First-principles data

[r2SCAN] Nb4Mg5O15 [P-3c1, #165]: net magnetic moment = 0.00 μB per atom
[r2SCAN] Zn3Cu3Te2O12 [I213, #199]: net magnetic moment = 0.00 μB per atom
[PBEsol] MnFe3Al2 [Cmmm], at 8 GPa: net magnetic moment = 0.24 μB per atom
[LDA] ZrCrSi4C6 [Pmm2]: net magnetic moment = 0.07 μB per atom
[r2SCAN+U] V2Co2BaO8 [I41/acd, #142]: net magnetic moment = 0.00 μB per atom
[r2SCAN] Nb3AuZn [P213]: net magnetic moment = 0.00 μB per atom
[r2SCAN] RhFe2 [P-3m1, #164]: net magnetic moment = 2.36 μB per atom
[r2SCAN+rVV10] Ti2SiS5 [P-1, #2] (remark: the magnetic order is undecided): net magnetic moment = 0.06 μB per atom
[r2SCAN] Fe15Si [Pm-3m, #221]: net magnetic moment = 2.42 μB per atom
[HSE06] Mn8CoNi6O23F [P1, #1]: net magnetic moment = 0.21 μB per atom
[r2SCAN] ZnNbTi [Fmm2, #42]: net magnetic moment = 0.00 μB per atom
[HSE12s] Cu5Pt4Co3 [P3m1, #156], same cell size and shape as Co3Ag4Cu5 (remark: doubtful: the cell isn't fully relaxed): net magnetic moment = 0.66 μB per atom
[r2SCAN] IrGdSi [Pnma, #62]: net magnetic moment = 2.40 μB per atom
[r2SCAN+U] Sr3CrNb2O9 [P-3m1]: net magnetic moment = 0.13 μB per atom
[r2SCAN] IrRhPuGe2 [I-4m2, #119]: net magnetic moment = 1.11 μB per atom
[r2SCAN] Ta4CuC [P2/m]: net magnetic moment = 0.00 μB per atom
[r2SCAN] GaNiTi [P63/mmc, #194]: net magnetic moment = 0.00 μB per atom
[r2SCAN+U] CoS2C2N2 [C2/m, #12]: net magnetic moment = 0.00 μB per atom
[r2SCAN] Ru3Ge [I-4]: net magnetic moment = 0.00 μB per atom